Simulation summary

1. monoclinic La2ZnS4 [P21/m]: r²SCAN r2SCAN-calculated gap in the absence of spin-orbit effects 1.09 eV
2. Cu3MgScSe4 [P-43m]: r²SCAN largest electro-optic tensor element r_ij 0.69 pm/V, largest product of the cubed refractive index and the Pockels coefficient 11.9 pm/V, maximum electro-optic figure of merit n³r/ε (ε along the field) 1.28 pm/V, refractive index 2.586
3. monoclinic Hf5NbN6 [C2/m]: r²SCAN formation energy -1.78 eV per atom
4. trigonal CrTeBr [P3m1]: r2SCAN+rVV10 μ_Cr 3.16 μ_B, μ_Te -0.23 μ_B
5. orthorhombic Fe6BC [Pmc21]: r²SCAN B_0 209 GPa
6. monoclinic Zr3GeSi [C2/m], neutral V_{Zr} (next to 2 Ge and 2 Si), 30-atom host supercell, chemical potentials taken from the elemental phases: rev-vdW-DF2 (remark: doubtful: it includes the strain energy of another functional's geometry) ΔE_f 3.24 eV
7. tetragonal niobium arsenide(107) surface [I41md]: r2SCAN+rVV10 γ_surf 2.32 J m-2
8. cubic TiN(100)/cubic CaO(100) contact: r2SCAN+rVV10 with HSE06 band edges (remark: this method failed a lab check: a barrier's change between two metals on one substrate) Φ_Bn 1.69 eV, Φ_Bp 3.62 eV
9. tetragonal BaY2Ag3 [P4/mmm]: GGA-PBEsol ρ × λ parallel to the c axis 26.61 10⁻¹⁶ Ω m²
10. baddeleyite-type HfO2(001)/Na(110) interface: r2SCAN+rVV10 (remark: this method failed a lab check: a work of adhesion's change between two substrates) separation work 0.900 J m-2, W_ad (capped at 2γ_metal) 0.526 J m-2, Young–Dupré contact angle 0 deg
11. tetragonal Mg2RhPd2Zn5 [P4/mbm]: r²SCAN reflectance at 450 nm 57 %, reflectance at 550 nm 57 %, reflectance at 633 nm 54 %, reflectance at 650 nm 52 %
12. hexagonal zirconium disulfide [P63mc], Tb_{Zr}, Δμ at the growth limit of lowest defect ΔH_f: r2SCAN+rVV10 with HSE06 band edges ΔH_f (E_F = E_VBM + E_g/2) 1.18 eV
13. junction between Bi0.5La0.5ScO3 and SrHfO3 on CaZrO3(001): a dielectric-dependent hybrid+SOC (remark: this method failed a lab check: barrier for electrons) electron barrier from the first layer into the second layer 1.190 eV
14. monoclinic Ca2Pd2Ag [C2/c]: r²SCAN imaginary part of the dielectric constant due to interband transitions at 3 eV 7.8, imaginary part of the dielectric constant due to interband transitions at 5 eV 4.7
15. Ag2Ga2Sn [C2/m]: r²SCAN reflectance at 450 nm 74 %, reflectance at 550 nm 74 %, reflectance at 633 nm 73 %, reflectance at 650 nm 73 %
16. cubic PbSn3Te4 [Pm-3m], CB electrons: HSE06+SOC peak τ-scaled power factor σS²/τ at 300 K 13 ×10¹⁰ W/(m K² s), peak τ-scaled power factor σS²/τ at 600 K 53 ×10¹⁰ W/(m K² s), peak τ-scaled power factor σS²/τ at 900 K 110 ×10¹⁰ W/(m K² s)